Ba2B2O5 (P21/c) was studied in DFT (r2SCAN), where its volume of the unit cell (Z = 4) equals 574.2 Å³.

ordered PtNiGe0.5Si0.5 (No. 99) was studied in DFT (r2SCAN), where its volume of the unit cell (6 atoms) equals 78.66 Å³.

PtCu5Al (No. 160) was studied in PET-OMAD-S (machine-learned potential), where its volume of the unit cell (hexagonal axes, Z = 3) equals 263.2 Å³.

Within PET-OMat-S (machine-learned potential), K2LiVS4 (No. 70) is found to have a volume of the unit cell (64 atoms) of 1717 Å³.

Zr3Pt2AuAl3 (No. 189) was studied in DFT (r2SCAN), where its volume of the unit cell (9 atoms) equals 162.3 Å³.

Within PET-OMat-S (machine-learned potential), GaSb6P2As5 (R3m) is found to have a volume of the unit cell (hexagonal axes) of 1213 Å³, a number of atoms in the cell of 42 and a volume per atom of 28.87 Å³.

Ba3AsBr3 (Pm-3m) was studied in MS0, where its volume of the unit cell equals 291.3 Å³, its number of atoms in the cell equals 7 and its volume per atom equals 41.62 Å³.

PbMgSn3Se2Te3 (No. 38) was studied in DFT (PBEsol), where its volume of the unit cell (Z = 4) equals 1146 Å³.

Within r²SCAN+D3(BJ), TiV3S5Te3 (P3m1) is found to have a volume of the unit cell of 248.7 Å³ and a number of atoms in the cell of 12.

RbLiNb2O6 (R32) was studied in MACE-MPA-0 (machine-learned potential), where its volume of the unit cell (hexagonal axes) equals 387.9 Å³ and its number of formula units Z equals 3.

Within r²SCAN+rVV10, CsRbPdC2 (No. 31) is found to have a volume of the unit cell of 273.4 Å³ and a number of formula units Z of 2.

La3ScS (Pm-3m) was studied in r²SCAN-L, where its volume of the unit cell equals 171.9 Å³, its number of formula units Z equals 1 and its volume per atom equals 34.37 Å³.